Simulation summary

| Compound | Space group | System | Theory | Result |
|---|---|---|---|---|
| Ca5RhPd4 | P4/mmm | - | r2SCAN | bulk modulus 64 GPa |
| CuAlSnSe4 | I-4 | -1% biaxial strain in the (001) plane | PBEsol | lowest ω_opt(Γ) (< 0 if imaginary) 64.41 cm-1 |